Crystal, Symmetry, Method, Result
Ge4C, #160, PET-OMat-S (machine-learned potential), unit cell volume (hexagonal axes) 568.9 Å³; number of atoms in the cell 30
Ba2PdCu, #160, HISS, unit cell volume (hexagonal axes) 459.9 Å³; number of formula units Z 3
Sr11CaSb9, Iba2, r2SCAN+rVV10, unit cell volume (Z = 4) 2922 Å³
WC-type tantalum(IV) carbide, #187, DFT-HSE06, unit cell volume (Z = 1) 22.82 Å³; volume per atom 11.41 Å³
Sc4Ir7Co, #12, MACE-MPA-0 (machine-learned potential), unit cell volume (Z = 2) 393.9 Å³
RaBeH4, #40, DFT-r2SCAN, unit cell volume (24 atoms) 348.5 Å³; volume per atom 14.52 Å³
MgCu2-type SrAl2, #227, DFT-PBEsol, unit cell volume (24 atoms) 549.5 Å³
Ir3Pt2Bi2Sb4, P-3m1, r2SCAN+D4, unit cell volume (11 atoms) 237.7 Å³
Ti2SiO6, #5, DFT-PBE, unit cell volume (18 atoms) 307.9 Å³
antiperovskite Lu3AlC, Pm-3m, DFT-r2SCAN, unit cell volume (Z = 1) 105.7 Å³
MgWO4·H2O, #2, DFT-r2SCAN, unit cell volume 213.5 Å³; number of atoms in the cell 18
AuAgPd2In2, #8, PET-MAD-S 1.6 (machine-learned potential), unit cell volume (Z = 2) 210.5 Å³
HfIr3, #221, r2SCAN+rVV10, unit cell volume (Z = 1) 60.94 Å³
Ga2Sc3N5, R3m, DFT-PBEsol, unit cell volume (hexagonal axes) 392.3 Å³; number of formula units Z 3; volume per atom 13.08 Å³
C14H12N4PbS2, #7, r2SCAN+rVV10, unit cell volume 779.5 Å³; number of atoms in the cell 66
Li2PtAs, #216, DFT-r2SCAN, unit cell volume 218.7 Å³; number of formula units Z 4
face-centered cubic elemental sodium, -, DFT-r2SCAN, unit cell volume 148.1 Å³; number of atoms in the cell 4
La2Ir4Ga3Ge, #115, DFT-r2SCAN, unit cell volume 189.1 Å³; number of formula units Z 1
TiMnPtAl, #216, DFT-r2SCAN, unit cell volume 217.6 Å³; number of atoms in the cell 16
GaAlB2Sb4, Pmm2, AM05, unit cell volume 185.2 Å³; number of formula units Z 1
Ba2Bi2O2S3, #12, SevenNet-0 (machine-learned potential), unit cell volume 473.6 Å³; number of formula units Z 2
Sr2ScNbO6, P4/mmm, DFT-PBE, unit cell volume (Z = 1) 136.3 Å³
CuAlTi2O6, #146, MACE-MPA-0 (machine-learned potential), "unit cell volume (hexagonal axes, 30 atoms) 303.6 Å³; volume per atom 10.12 Å³"
Mg3Zn2O5, #71, rigid-ion Morse (force field), unit cell volume (20 atoms) 186.7 Å³